[r2SCAN with independent particles and HSE06's gap, at 589 nm] HfTiSn2O6 [R3]: birefringence at 589 nm, if that lies below the direct gap = 0.105, refractive index at 589 nm, if that lies below the direct gap = 2.12